First-principles data

With HSEsol, we obtain for LiBaYP2 (#119) a cell volume V of 251.0 Å³ and a number of formula units Z of 2. Calculations on ferroelectric LiNbO3 (R3c) with BEEF-vdW yield a cell volume V (hexagonal axes, Z = 6) of 328.5 Å³. Calculations on Hf4TaVNb2N8 (Fmm2) with PBEsol yield a volume of the conventional unit cell of 680.5 Å³, a number of formula units Z of 4 and a volume per atom of 10.63 Å³. With MACE-MPA-0 (machine-learned potential), we obtain for Ca2SeSO6 (#31) a unit-cell volume of 293.0 Å³ and a number of formula units Z of 2. With PBEsol, we obtain for Al (#229) a cell volume V of 33.19 Å³ and a number of atoms in the cell of 2. With HSE06, we obtain for MgZnGa2S5 (#6) a cell volume V of 395.6 Å³, a number of atoms in the cell of 18 and a volume per atom of 21.98 Å³. With PET-MAD-S 1.6 (machine-learned potential), we obtain for Ca4Se3Te (#139) a unit cell volume of 445.3 Å³ and a number of formula units Z of 2. Calculations on Rb2Cu2SSe (#38) with r²SCAN+D3(BJ) yield a unit cell volume of 365.2 Å³ and a number of atoms in the cell of 12. With PBEsol, we obtain for Cd3Mg3S2Se4 (#156) a volume of the conventional unit cell of 311.2 Å³ and a number of atoms in the cell of 12. Calculations on Ti2Pt2SiGe (P-4m2) with PET-OMat-S (machine-learned potential) yield a cell volume V of 209.8 Å³ and a number of formula units Z of 2. With PBEsol, we obtain for TiO2 (Pnma) a volume of the unit cell of 197.5 Å³ and a number of atoms in the cell of 12. Calculations on Pt2NiGe2 (#38) with PBE yield a unit cell volume (Z = 4) of 311.3 Å³ and a volume per atom of 15.56 Å³. Calculations on CsTa3O8 (#167) with HSE06 yield a unit cell volume (hexagonal axes) of 2795 Å³ and a number of atoms in the cell of 144. With r²SCAN+rVV10, we obtain for SnPO3F (#9) a volume of the conventional unit cell of 342.7 Å³ and a number of formula units Z of 4. With PBEsol, we obtain for TlSe-type InGaTe2 (#140) a unit cell volume of 453.0 Å³, a number of formula units Z of 4 and a volume per atom of 28.31 Å³. Calculations on NaSrIn3P4 (#215) with MACE-MPA-0 (machine-learned potential) yield a cell volume (Z = 1) of 255.2 Å³.